Simulation summary

## AgFeO₂ (C2/c), temperature: 600 K
r2SCAN+U results
lattice component of thermal conductivity (κl): 4.0 W/(m·K)
lattice contribution to thermal conductivity in the isotopically pure limit: 4.0 W/(m·K)
κph with boundary scattering for 100 nm grains: 3.7 W/(m·K)
lattice heat diffusivity: 1.2 mm²/s
ρc_v: 3.19 MJ/(m³ K)
anharmonic phonon line width in % of frequency (heat-capacity-weighted average): 7.2